CuAl(Te1−xSx)2 (x = 0.25) (space group I-42d), randomly mixed alloy | HSE06 hybrid DFT | conduction band edge near k = (0.06, 0, 1) relative to the VBM 2.33 eV | gap from the valence-band maximum to the conduction-band edge at zone-boundary k = (0.5, 0.5, 0) 2.62 eV
BaMo0.65W0.35O4 (space group I41/a), random alloy | HSE06 hybrid DFT | gap from the valence-band maximum to the conduction-band edge at zone-boundary k = (0, 0, 1) 5.74 eV | conduction band edge near k = (0.38, 0.36, 1) relative to the VBM 5.79 eV | conduction band edge near k = (0.3, 0.06, 1) relative to the VBM 5.87 eV
Cu3AsS1.5Se2.5 (space group I-42m), random alloy | HSE06 hybrid DFT | gap from the valence-band maximum to the conduction-band edge at zone-boundary k = (0.5, 0.5, 0.5) 0.48 eV
Ge(Se1−xSx)2 (x = 0.375) (space group I-42d), randomly mixed alloy | HSE06 hybrid DFT | conduction band edge near k = (0.23, 0, 1) relative to the VBM 2.81 eV | gap from the valence-band maximum to the conduction-band edge at zone-boundary k = (0.5, 0.5, 0) 2.99 eV